TM run on (11-20)-oriented IrB3 surface (space group P63/mmc), 5.8 Å thick layer finished: E_vac − E_F = 5.45 eV
r2SCAN run on Y3Si5/Si(001) Schottky junction finished: interfacial energy = 1.09 J/m²
r2SCAN with HSE06's shift run on amorphous Ga22S30Se27Te21 (remark: a learned potential made the glass) finished: real part of the refractive index at 1550 nm = 3.414
r2SCAN run on Zr5Al2Sb (space group I4/mcm) finished: ε″ (interband, 0.5 eV) = 67, ε″ (interband, 0.75 eV) = 47, ε″ (interband, 1 eV) = 30, ε″ (interband, 1.25 eV) = 21, ε″ (interband, 1.5 eV) = 17, ε″ (interband, 2 eV) = 16
r2SCAN run on V2CuAu (space group P4mm) finished: ε″ (interband, 3 eV) = 20, ε″ (interband, 5 eV) = 10
r2SCAN run on (10-12)-oriented AlB2-type TiB2 surface (space group P6/mmm) finished: surface energy = 3.91 J/m²
r2SCAN run on Ca2Rh (space group Fm-3m) finished: orbital-resolved DOS at E_F for Ca 3d (eV⁻¹ per Ca atom) = 0.56, orbital-resolved DOS at E_F for Rh 4d (eV⁻¹ per Rh atom) = 0.34
r2SCAN+rVV10 run on Ta3Ir4Al2Sb3 (space group P4/mmm) finished: volume = 17.3 Å³ per atom
r2SCAN run on Sr2Rh4ZnGe3 (space group P-4m2) finished: L* (CIELAB colour) = 79, a* (CIELAB colour) = 1, yellowness (b*) = 2, CIELAB chroma = 3
HSE06 run on EuFeGe3 (space group I4mm) (remark: doubtful) finished: lowest zone-centre optic mode frequency (negative when imaginary) = 38.35 cm^-1
r2SCAN+U run on orthorhombic Mn3V2O8 finished: conduction-band density-of-states effective mass = 9.2 m₀, electron effective density of states (Nc) at 300 K = 7e+20 per cm³, energy distance to the next-lowest conduction band with the same spin orientation = 0.00 eV, E_CBM(opposite spin) − E_CBM = 0.09 eV, hole mass = 4.6 m₀, valence band DOS mass = 4.1 m₀
r2SCAN with spin–orbit coupling run on Zr2TeS3 (space group C2/m) (remark: The undoped crystal's own electrons and holes change the coefficient by 10 μV/K or more up to 10¹⁹ per cm³ at 300 K, up to 10²⁰ at 600 K and up to 10²⁰ at 900 K, and the second set's often at heavier doping and lower temperature too. Those values hang on the gap, and on giving electrons and holes the same relaxation time. r2SCAN usually makes a gap too narrow. HSE06 gives these bands a gap of 0.39 eV) finished: intrinsic S(300 K) along the σ_max axis = 231 μV/K, intrinsic S(600 K) along the σ_max axis = 148 μV/K, intrinsic S(900 K) along the σ_max axis = 109 μV/K, Seebeck coefficient S of the undoped material at 600 K along the axis of second-highest conductivity = -21 μV/K, Seebeck coefficient S of the undoped material at 900 K along the axis of second-highest conductivity = -40 μV/K
r2SCAN+rVV10 run on C5H11CoNO7S (space group P21) finished: ΔE to next VB (same spin) = 0.00 eV, energy distance to the opposite-spin VBM = 0.37 eV
r2SCAN+rVV10 with HSE06 band edges run on rhombohedral Ba3Nb2O8(0001) on a tetragonal HfO2(101) substrate finished: VBM of Ba3Nb2O8 relative to HfO2 = -0.68 eV, CBM of Ba3Nb2O8 relative to HfO2 = -0.80 eV
r2SCAN run on Ca2Pd3Ge (space group R-3m) finished: ε″ (interband, 0.5 eV) = 40, ε″ (interband, 0.75 eV) = 47, ε″ (interband, 1 eV) = 56, ε″ (interband, 1.25 eV) = 34, ε″ (interband, 1.5 eV) = 23, ε″ (interband, 2 eV) = 14
r2SCAN run on Au2SbSe (space group Cm) finished: volume-normalized absorption cross section of a small nanosphere in water (400–700 nm) = 13 μm²/μm³, volume-normalized absorption cross section of a small nanosphere in water (700–1350 nm) = 6.2 μm²/μm³
r2SCAN run on TiRhCuIn (space group F-43m) finished: volume = 15.3 Å³ per atom
r2SCAN run on TaZn8 (space group I4/mmm) finished: E_f = 0.04 eV per atom
PBEsol run on CdSnGeO5 (space group C2/c) finished: volume = 12.8 Å³ per atom
r2SCAN+U+rVV10 run on CsTl2MnCl5 (space group I4/mcm) finished: convex hull distance ΔE_hull = 27 meV atom⁻¹, calculated density = 4.84 g/cm3, formation energy per atom including spin-orbit coupling = -1.548 eV per atom
r2SCAN+rVV10 run on C11H12N4O3S (space group P-1) finished: Pugh's ductility index (B/G) = 3.17, speed of sound (longitudinal) = 3.93 km/s, transverse sound velocity = 1.85 km/s, average acoustic velocity = 2.09 km/s, θ_D = 294 K, κ_ph,min = 0.95 W/m-K
r2SCAN run on (100)-oriented YBiF6 surface (space group Fm-3m), terminated by F over YBiF4, from the bulk band edges finished: E_vac − E_CBM = 2.78 eV
HSE06 run on CaCdAg4S4 (space group C2/m) finished: lowest zone-centre optic mode frequency (negative when imaginary) = 36.23 cm^-1
r2SCAN run on GeSiO4 (space group P3121), (0001) surface, ending in O over Si, from the bulk band edges finished: surface IP = 9.05 eV